Computed values

Within r2SCAN+rVV10, Rh(001) on ZrO2(100) (polar orthorhombic hafnia structure) (remark: this method failed a lab check: a work of adhesion's change between two substrates) is found to have an interface separation energy of 1.91 J/m², a min(W$_{sep}$, 2γ_metal) of 1.91 J/m² and a contact angle of 112 degrees. Within r2SCAN+rVV10, Ia3̄ In₂O₃(100)/Fm3̄m Rb₂PtCl₆(100) is found to have a work of separation per unit area of 0.66 J/m², a d$_{min}$ (film–substrate) of 2.57 Å and an interface dipole of 2.01 eV. Within r2SCAN+rVV10, R-3m Tl2O(0001) on R-3m KErS2(0001) is found to have a work of separation per unit area of 0.233 J/m², a d$_{min}$ (film–substrate) of 3.42 Å and an interface dipole of 2.00 eV. cubic SrF$_{2}$(111) on a tetragonal ThSiO$_{4}$(100) substrate was studied in r2SCAN+rVV10, where its work of separation per unit area equals 1.10 J/m², its d$_{min}$ (film–substrate) equals 2.30 Å and its interface dipole equals -0.186 eV. Within r2SCAN+rVV10, orthorhombic LaInO$_{3}$(100) on a cubic Co$_{3}$O$_{4}$(110) substrate is found to have a work of separation per unit area of 2.78 J/m², a d$_{min}$ (film–substrate) of 1.85 Å and an interface dipole of -1.29 eV. Within r2SCAN+rVV10, P6/mmm NbB2(10-11) on P63mc CdSe(0001)A (remark: this method failed a lab check: work of separation) is found to have a work of separation per unit area of 0.83 J/m². Pm-3m YB6(110) on I-42d AgGaS2(101) was studied in r2SCAN+rVV10 (remark: this method failed a lab check: work of separation), where its work of separation per unit area equals 1.54 J/m². Within r2SCAN+rVV10, cubic ZrRu(110) on a cubic Co$_{2}$FeAl(110) substrate is found to have a work of separation per unit area of 4.26 J/m², a d$_{min}$ (film–substrate) of 2.60 Å and a contact potential difference Φ(ZrRu) − Φ(Co$_{2}$FeAl) of -0.567 eV. Within r2SCAN+rVV10, cubic Cu(100) on a cubic ScSb(100) substrate is found to have a work of separation per unit area of 1.93 J/m², a d$_{min}$ (film–substrate) of 2.53 Å and a contact potential difference Φ(Cu) − Φ(ScSb) of 0.257 eV. double-layer Zr$_{5}$As$_{2}$Te$_{4}$ was studied in r2SCAN+rVV10 (remark: this method failed a lab check: work of separation), where its separation energy per unit area equals 0.382 J/m². P63/mmc MoSe2(0001) on R-3c AlF3(10-11) was studied in r2SCAN+rVV10, where its work of separation per unit area equals 0.17 J/m², its d$_{min}$ (film–substrate) equals 3.06 Å and its interface dipole equals -0.26 eV. Pnma Ir2Si(100) on P-43m Cu3NbSe4(100) was studied in r2SCAN+rVV10 (remark: this method failed a lab check: work of separation), where its work of separation per unit area equals 1.69 J/m².